Task: estimate the r2SCAN result for TaNb in No. 227.
Answer: formation energy from the elements 0.00 eV per atom

Task: estimate the r2SCAN result for magnesium polonide (MgPo) in No. 216.
Answer: formation energy from the elements -0.78 eV per atom

Q: What does PET-MAD-S 1.6 (machine-learned potential) give for Al₇PAs₄Sb₂ in No. 160?
A: The formation energy from the elements is -0.49 eV per atom.

Task: estimate the r2SCAN result for CaNiGa₅ in No. 123.
Answer: formation energy from the elements -0.35 eV per atom

Q: What does r2SCAN give for Rh₆Ga₂B in No. 225?
A: The formation energy from the elements is -0.38 eV per atom.

Q: What does r2SCAN give for AgMnPaS4 in Imma?
A: The formation energy from the elements is -1.25 eV per atom.

Task: estimate the r2SCAN+U result for Zn3MnS4 in P3m1.
Answer: formation energy from the elements -1.00 eV per atom

Task: estimate the HSE06 result for CaCeV₂O₈ in No. 119.
Answer: formation energy from the elements -2.92 eV per atom

Task: estimate the HSE06+D3 result for ZnInGaSnP₄ in No. 82.
Answer: formation energy from the elements -0.31 eV per atom

Task: estimate the HSEsol result for Tl₂Si₂O₅ in No. 60.
Answer: formation energy from the elements -2.21 eV per atom

Q: What does LDA give for Hg₇S₂Se₂Te₃ in No. 160 (remark: doubtful: it includes the strain energy of another functional's geometry)?
A: The formation energy from the elements is -0.15 eV per atom.

Task: estimate the r2SCAN+rVV10 result for CuHfTaTe₅ in No. 11.
Answer: formation energy from the elements -0.47 eV per atom